Simulation summary

[r2SCAN+U shifted to the HSE06 gap] tetragonal Ra2FeWO6 (I4/mmm): refractive index extrapolated to infinite wavelength = 2.21, high-frequency dielectric constant ε∞ = 4.89, index of refraction at 589 nm = 2.31, long-wavelength refractive-index anisotropy = 0.032, optical anisotropy Δn (589 nm) = 0.055, absorption threshold for vertical transitions at α = 1 μm⁻¹ = 2.99 eV
[HSE06 hybrid DFT] trigonal germanium disulfide (P3121), (0001) in-plane biaxial strain of +0.75%: lowest zone-center optical phonon frequency (negative if imaginary) = 47.95 1/cm
[r2SCAN+U] In2MoSbO8 (Cmmm), at 300 K: frequency below which phonons contribute 50% of κL in 100 nm grains = 120 1/cm, frequency below which phonons contribute 90% of κL in 100 nm grains = 253 1/cm
[r2SCAN+U+rVV10] orthorhombic sodium tetrachloroferrate (P212121): average partial charge on sodium by Bader partitioning = 0.90 e, average partial charge on iron by Bader partitioning = 1.62 e, average partial charge on chlorine by Bader partitioning = -0.63 e
[r2SCAN+U] trigonal YMnCrO6 (P-31c): shortest Cr–O distance = 1.86 Å, shortest Mn–O distance = 1.88 Å, shortest Y–O distance = 2.29 Å
[r2SCAN meta-GGA] CsCl-type PuRu (Pm-3m): saturation magnetic polarisation Js = 1.28 T, DOS spin polarization at EF = 65 %
[r2SCAN meta-GGA] orthorhombic MgZn6Ga (Pmm2): average volume per atom = 16.0 Å³ per atom
[r2SCAN meta-GGA] rhombohedral SrCa2Pd3Pt6 (R-3m): unsigned quadrupole coupling constant (QCC) of Ca = 0.278 MHz, highest-frequency Ca NQR line = 0.060 MHz
[optPBE-vdW] orthorhombic TiHf2Ge6 (C222): average volume per atom = 17.6 Å³ per atom
[r2SCAN meta-GGA] NbV2Al (Fm-3m) (remark: without LO-TO splitting): highest phonon wavenumber at q = 0 (without LO–TO splitting) = 335 1/cm
[r2SCAN meta-GGA] cubic Gd2V2O7 (110) (Fd-3m), top layer 2 O, then GdV: WF = 3.42 eV
[r2SCAN meta-GGA] monoclinic LiLa2TaO6 (P21/c): per-axis rms displacement of Li atoms from equilibrium at 298 K = 0.135 Å, per-axis rms displacement of La atoms from equilibrium at 298 K = 0.081 Å, per-axis rms displacement of Ta atoms from equilibrium at 298 K = 0.067 Å, per-axis rms displacement of O atoms from equilibrium at 298 K = 0.091 Å